First-principles data

Calculations on ScAu2 (I4/mmm) with r2SCAN meta-GGA yield a 11 component of the elastic stiffness tensor in Voigt notation of 163 GPa, a 12 component of the elastic stiffness tensor in Voigt notation of 120 GPa, a 13 component of the elastic stiffness tensor in Voigt notation of 98.1 GPa, a 33 component of the elastic stiffness tensor in Voigt notation of 244 GPa, a 44 component of the elastic stiffness tensor in Voigt notation of 56.0 GPa and a 66 component of the elastic stiffness tensor in Voigt notation of 92.1 GPa.